r2SCAN run on CaCuAl₆ (P4/mmm) finished: volume of the unit cell (Z = 1) = 149.7 Å³, volume per atom = 18.71 Å³